Calculated properties

crystal, space group, theory, electronic permittivity in HSE06
ScV2O6, Cm, "HSE06, on the structure from r²SCAN+U", 4.10